Simulation summary

Within r2SCAN, monoclinic Mg₃Os₂P₂ (C2/m) is found to have a magnetization M of 0.0 μB per atom.

tetragonal BaNiSnGe₂ (I4mm) was studied in r2SCAN, where its minimum Ni–Ge interatomic distance equals 2.46 Å, its minimum Ni–Sn interatomic distance equals 2.64 Å and its minimum Ba–Ge interatomic distance equals 3.41 Å.

Mg2Pd5Si (Pbam) was studied in r2SCAN, where its intraband plasma frequency equals 3.50 eV, its root-mean-square Fermi velocity equals 5.74 ×10⁵ m/s, its λ × ρ0 equals 25.2 ×10⁻¹⁶ Ω m², its minimum plasma frequency equals 3.45 eV, its maximum plasma frequency equals 3.53 eV and its resistivity–mean free path product along the best axis equals 24.2 ×10⁻¹⁶ Ω m².

monoclinic KBiP₂S₇ (P2₁/c) was studied in r2SCAN+rVV10, where its elastic constant C46 equals 2.2 GPa.

Within r2SCAN+rVV10 with HSE06 band edges, As on Se's site in zinc-blende CdSe (F-43m) (in the growth that favours it most) is found to have a formation energy (charge +1, Fermi level at VBM) of 0.90 eV, a formation energy (charge 0, Fermi level at VBM) of 0.93 eV and a formation energy (charge -1, Fermi level at VBM) of 1.77 eV.

Within r2SCAN+rVV10 shifted to the HSE06 gap, monoclinic C₆H₁₄Cl₂CuN₆O₄ (P2₁/c) is found to have a long-wavelength limit of the optical refractive index n∞ of 1.66, an ε_inf of 2.77, an index of refraction at 589 nm of 1.69, a long-wavelength birefringence of 0.130, a Δn at 589 nm of 0.130 and an Abbe number (νd) of 40.

Within r2SCAN, monoclinic AgAu₄Sn (C2/m) is found to have an imaginary dielectric function ε2 (interband only) at 0.5 eV of 75, an imaginary dielectric function ε2 (interband only) at 0.75 eV of 70, an imaginary dielectric function ε2 (interband only) at 1 eV of 49, an imaginary dielectric function ε2 (interband only) at 1.25 eV of 29, an imaginary dielectric function ε2 (interband only) at 1.5 eV of 24 and an imaginary dielectric function ε2 (interband only) at 2 eV of 14.

Within r2SCAN with HSE06's shift, amorphous La92Hf8 oxynitride with 8% N (remark: a learned potential made the glass) is found to have a calculated Tauc band gap of 3.35 eV and an index of refraction at 633 nm of 2.159.

Within DD-RSH-CAM, Te4Sb3AsCl4 (Cm) (-1% biaxial strain in the (001) plane) is found to have a calculated band-gap energy of 1.1 eV.

cubic MgRuPdSn (F4̄3m) was studied in r2SCAN, where its lightness (L*) equals 73, its CIE 1976 a* coordinate equals 4, its CIELAB b* equals 10 and its CIELAB chroma equals 11.

Sn-119 Moessbauer spectrometry of triclinic La₂Sn₃ (P1̄) was studied in r2SCAN, where its mean IS (vs. CaSnO₃ or SnO₂) equals 2.11 mm/s.

KBaMnO4 (Pnma) was studied in r2SCAN+U, where its on-site magnetic moment m_Mn equals 1.53 μ_B.